HfSiO4 (I41/amd), interstitial H next to interstitial H by HSE06 -> association energy (E_F at the VBM, energy released on pairing) -0.25 eV, association energy (E_F at midgap, energy released on pairing) -0.25 eV, association energy (E_F at the CBM, energy released on pairing) 0.03 eV, association energy (neutral defects, energy released on pairing) 4.25 eV
ordered Cu4Sn0.5Si0.5 (P4/m) by LDA (remark: doubtful: it includes the strain energy of another functional's geometry) -> energy relative to the composition-weighted average of Cu4Si and Cu4Sn in their I4/m forms 5.643 meV/atom
zinc-blende AlP (F-43m), -3% biaxial strain in the (111) plane by r²SCAN -> atomic volume 19.7 Å^3/atom
4H-silicon carbide (P6_3mc), As_Si–V_Si pair by HSE06 (remark: As_Si–v_Si(+1) can rearrange into a lower defect; As_Si–v_Si can rearrange into a lower defect; v_Si can rearrange into a lower defect) -> association energy (As_Si^{+} + V_Si^{0} → (As_Si-V_Si)^{+}, energy released on pairing) 0.01 eV
Li3MnCl6 (P21/c) by HSE06 -> highest Mn on-site moment magnitude within atom-centered spheres 3.75 Bohr magnetons
Ba2MoTcO6 (P4/mmm), double counting: following, bands: r2scan, kelvin: 600 by r²SCAN+DMFT at 600 K, paramagnetic -> DMFT bandgap E_g in the PM phase 0.0 eV, DMFT local moment m_loc on long timescales 1.99 Bohr magnetons, equal-time local moment from DMFT 2.44 Bohr magnetons
Al3BaIr (Imma) by r²SCAN -> density of states at the Fermi level with spin-orbit coupling 0.22 per eV per atom
scandium carbodiimide (R-3c), O_N, atomic chemical potentials pinned by the products of host decomposition by r²SCAN with HSE06 band edges -> formation energy for E_F in the middle of the band gap 1.93 eV